First-principles data

| Formula | Symmetry | Functional | Result |
|---|---|---|---|
| Ti₃VGa₂ | P-3m1, trigonal | r2SCAN meta-GGA | Ga 4p orbital occupancy per atom 2.7; gallium 4p band centre (filled states only, Fermi level at zero) -2.54 eV |
| titanium ditelluride (TiTe₂) | R-3m, rhombohedral | r²SCAN+rVV10 | Ti 3d orbital occupancy per atom 2.8; titanium 3d band centre (filled states only, Fermi level at zero) -2.39 eV; Te 5s orbital occupancy per atom 1.8; tellurium 5s band centre (filled states only, Fermi level at zero) -11.17 eV; Te 5p orbital occupancy per atom 4.4; tellurium 5p band centre (filled states only, Fermi level at zero) -2.76 eV |
| TiRhSn | Cm, monoclinic | r2SCAN meta-GGA | Ti 3d orbital occupancy per atom 2.8; titanium 3d band centre (filled states only, valence band top at zero) -1.93 eV; Rh 4d orbital occupancy per atom 8.4; rhodium 4d band centre (filled states only, valence band top at zero) -3.06 eV; Sn 5s orbital occupancy per atom 1.4; tin 5s band centre (filled states only, valence band top at zero) -8.02 eV |
| V₂Ru₅GaB₂ | P4/mbm, tetragonal | r2SCAN meta-GGA | Ga 4p orbital occupancy per atom 2.2; gallium 4p band centre (filled states only, Fermi level at zero) -3.69 eV; B 2p orbital occupancy per atom 2.4; boron 2p band centre (filled states only, Fermi level at zero) -4.55 eV |
| Pd₂In₂Sn | Pmmn, orthorhombic | r2SCAN meta-GGA | Pd 4d orbital occupancy per atom 9.4; palladium 4d band centre (filled states only, Fermi level at zero) -3.50 eV; In 5s orbital occupancy per atom 1.1; indium 5s band centre (filled states only, Fermi level at zero) -5.95 eV; In 5p orbital occupancy per atom 2.0; indium 5p band centre (filled states only, Fermi level at zero) -3.52 eV |
| CaCuGa | Imm2, orthorhombic | r2SCAN meta-GGA | Cu 3d orbital occupancy per atom 9.8; copper 3d band centre (filled states only, Fermi level at zero) -2.94 eV; Ga 4s orbital occupancy per atom 1.4; gallium 4s band centre (filled states only, Fermi level at zero) -6.15 eV; Ga 4p orbital occupancy per atom 3.0; gallium 4p band centre (filled states only, Fermi level at zero) -2.03 eV |
| BaMn₂FeSi₂O₉ | C2, monoclinic | r²SCAN+U | Si 3p orbital occupancy per atom 0.9; silicon 3p band centre (filled states only, valence band top at zero) -5.61 eV; O 2p orbital occupancy per atom 5.2; oxygen 2p band centre (filled states only, valence band top at zero) -3.83 eV |
| C₄H₁₄N₁₆O₂ | P-1, triclinic | r²SCAN+rVV10 | C 2p orbital occupancy per atom 2.0; carbon 2p band centre (filled states only, valence band top at zero) -6.78 eV; H 1s orbital occupancy per atom 0.5; hydrogen 1s band centre (filled states only, valence band top at zero) -8.13 eV; O 2p orbital occupancy per atom 4.6; oxygen 2p band centre (filled states only, valence band top at zero) -3.30 eV |
| NbP4O12 | C2/c | r2SCAN meta-GGA | Nb 4d orbital occupancy per atom 2.7; niobium 4d band centre (filled states only, valence band top at zero) -5.26 eV; P 3p orbital occupancy per atom 0.9; phosphorus 3p band centre (filled states only, valence band top at zero) -8.01 eV; O 2p orbital occupancy per atom 4.7; oxygen 2p band centre (filled states only, valence band top at zero) -5.87 eV |
| BaNiRhCu | R3m | r2SCAN meta-GGA | Cu 3d orbital occupancy per atom 9.7; copper 3d band centre (filled states only, Fermi level at zero) -2.94 eV |
| Ce₂SF₄ | R-3m, rhombohedral | r²SCAN+U | F 2p orbital occupancy per atom 5.5; fluorine 2p band centre (filled states only, valence band top at zero) -5.61 eV |
| Ba₂LaBiO₆ | P2₁/c, monoclinic | r2SCAN meta-GGA | Bi 6s orbital occupancy per atom 1.0; bismuth 6s band centre (filled states only, valence band top at zero) -7.77 eV; Bi 6p orbital occupancy per atom 1.1; bismuth 6p band centre (filled states only, valence band top at zero) -3.20 eV; O 2p orbital occupancy per atom 5.0; oxygen 2p band centre (filled states only, valence band top at zero) -1.17 eV |
| C3H14N2O11S2U | P2/c | r²SCAN+rVV10 | S 3p orbital occupancy per atom 1.2; sulfur 3p band centre (filled states only, valence band top at zero) -5.90 eV |
| LaYAu₂Ga₂ | P-3m1, trigonal | r2SCAN meta-GGA | Au 5d orbital occupancy per atom 9.5; gold 5d band centre (filled states only, Fermi level at zero) -5.03 eV; Ga 4s orbital occupancy per atom 1.3; gallium 4s band centre (filled states only, Fermi level at zero) -6.45 eV; Ga 4p orbital occupancy per atom 2.5; gallium 4p band centre (filled states only, Fermi level at zero) -2.26 eV |
| ZrCu₄Ge₂ | P4₂/mnm, tetragonal | r2SCAN meta-GGA | Zr 4d orbital occupancy per atom 3.2; zirconium 4d band centre (filled states only, Fermi level at zero) -2.38 eV; Cu 3d orbital occupancy per atom 9.7; copper 3d band centre (filled states only, Fermi level at zero) -3.57 eV; Ge 4s orbital occupancy per atom 1.4; germanium 4s band centre (filled states only, Fermi level at zero) -9.62 eV |
| Mg₂InAl | P4/mmm, tetragonal | r2SCAN meta-GGA | In 5s orbital occupancy per atom 1.4; indium 5s band centre (filled states only, Fermi level at zero) -5.55 eV; In 5p orbital occupancy per atom 2.8; indium 5p band centre (filled states only, Fermi level at zero) -3.14 eV; Al 3p orbital occupancy per atom 2.8; aluminum 3p band centre (filled states only, Fermi level at zero) -3.00 eV |
| Rb₆MnI₈ | R-3, rhombohedral | r²SCAN+U+rVV10 | Rb 4p orbital occupancy per atom 6.0; rubidium 4p band centre (filled states only, valence band top at zero) -9.83 eV; Mn 3d orbital occupancy per atom 5.2; manganese 3d band centre (filled states only, valence band top at zero) -3.53 eV; I 5p orbital occupancy per atom 5.7; iodine 5p band centre (filled states only, valence band top at zero) -0.86 eV |
| HfNb(PO4)3 | R3c | r2SCAN meta-GGA | O 2p orbital occupancy per atom 5.0; oxygen 2p band centre (filled states only, valence band top at zero) -2.80 eV |
| C₁₆H₉BCl₄F₂N₂O | P-1, triclinic | r²SCAN+rVV10 | F 2p orbital occupancy per atom 5.5; fluorine 2p band centre (filled states only, valence band top at zero) -5.04 eV |
| ScHfAg6 | Pmm2 | r2SCAN meta-GGA | Sc 3d orbital occupancy per atom 1.9; scandium 3d band centre (filled states only, Fermi level at zero) -2.15 eV; Hf 5d orbital occupancy per atom 3.2; hafnium 5d band centre (filled states only, Fermi level at zero) -2.39 eV; Ag 4d orbital occupancy per atom 9.8; silver 4d band centre (filled states only, Fermi level at zero) -5.27 eV |
| CeRuAsO | P4/nmm, tetragonal | r2SCAN meta-GGA | As 4s orbital occupancy per atom 1.5; arsenic 4s band centre (filled states only, Fermi level at zero) -11.78 eV; As 4p orbital occupancy per atom 3.4; arsenic 4p band centre (filled states only, Fermi level at zero) -4.03 eV; O 2p orbital occupancy per atom 4.7; oxygen 2p band centre (filled states only, Fermi level at zero) -4.64 eV |
| HfZr2Rh2CuAl3 | Amm2 | r2SCAN meta-GGA | Hf 5d orbital occupancy per atom 2.9; hafnium 5d band centre (filled states only, Fermi level at zero) -2.71 eV; Zr 4d orbital occupancy per atom 3.0; zirconium 4d band centre (filled states only, Fermi level at zero) -2.53 eV; Rh 4d orbital occupancy per atom 8.3; rhodium 4d band centre (filled states only, Fermi level at zero) -3.10 eV |
| Tl₂ZnCoF₆ | Fm-3m, cubic | r²SCAN+U | Tl 6s orbital occupancy per atom 1.9; thallium 6s band centre (filled states only, valence band top at zero) -2.06 eV; Tl 6p orbital occupancy per atom 0.5; thallium 6p band centre (filled states only, valence band top at zero) -3.73 eV; Zn 3d orbital occupancy per atom 10; zinc 3d band centre (filled states only, valence band top at zero) -4.18 eV |
| Cd₂OSe | I-42d, tetragonal | r2SCAN meta-GGA | Cd 4d orbital occupancy per atom 9.9; cadmium 4d band centre (filled states only, valence band top at zero) -7.44 eV; O 2p orbital occupancy per atom 5.3; oxygen 2p band centre (filled states only, valence band top at zero) -2.54 eV; Se 4p orbital occupancy per atom 5.2; selenium 4p band centre (filled states only, valence band top at zero) -1.70 eV |